Computed values

* AlB2-type DyGa2: GGA-PBE conventional cell volume 65.47 Å³, number of atoms in the cell 3, volume per atom 21.82 Å³
* K4BiSbO5 (space group Amm2, no. 38): optB88-vdW conventional cell volume (22 atoms) 483.6 Å³